Simulation summary

tetragonal MgNaCsSe2 (space group #119) / r2SCAN / unit cell volume: 306.2 Å³ / number of atoms in the cell: 10
TbCuP2 (space group I-4m2) / r2SCAN / unit cell volume: 140.5 Å³ / number of formula units Z: 2
orthorhombic AlAgZr (space group #63) / PET-OMAD-S (machine-learned potential) / unit cell volume (Z = 4): 216.4 Å³
orthorhombic Zn2GeO4 (space group #55) / r2SCAN / unit cell volume: 137.7 Å³ / number of atoms in the cell: 14
triclinic V3Fe2ZnO11 (space group #2) / r²SCAN+U / unit cell volume: 417.5 Å³ / number of atoms in the cell: 34
tetragonal Co3GeAl2 (space group #123) / r2SCAN / unit cell volume: 69.16 Å³ / number of atoms in the cell: 6
Y12Co6Ge (space group Im-3) / r2SCAN / unit cell volume: 901.4 Å³ / number of atoms in the cell: 38
monoclinic NbHfO4 (space group #7) / PBEsol / unit cell volume: 131.7 Å³ / number of atoms in the cell: 12 / volume per atom: 10.98 Å³
tetragonal Ti2CaBaO6 (space group #123) / SevenNet-0+D3(BJ) (machine-learned potential) / unit cell volume: 122.0 Å³ / number of formula units Z: 1
BaCuFeO3 (space group Pc) / r²SCAN+U / unit cell volume (72 atoms): 1162 Å³ / volume per atom: 16.14 Å³
hexagonal Cu2Pt3Sr (space group #191) / r2SCAN / unit cell volume: 104.4 Å³ / number of formula units Z: 1
Na2TcPb (space group R3m) / r2SCAN / unit cell volume (hexagonal axes): 6098 Å³ / number of atoms in the cell: 240
BiSb2As5Te6 (space group Pm) / LDA (remark: doubtful: it relaxed to a cell whose proportions differ from the given one's by over 8%) / unit cell volume: 382.4 Å³ / number of atoms in the cell: 14
hexagonal Pd3Ir3Ge2Si (space group #174) / r2SCAN / unit cell volume: 133.3 Å³ / number of atoms in the cell: 9 / volume per atom: 14.81 Å³
trigonal NiPTe (space group #156) / LDA / unit cell volume: 51.38 Å³ / number of atoms in the cell: 3
cubic IrAsSe (space group #198) / MACE-MPA-0 (machine-learned potential) / unit cell volume: 216.6 Å³ / number of formula units Z: 4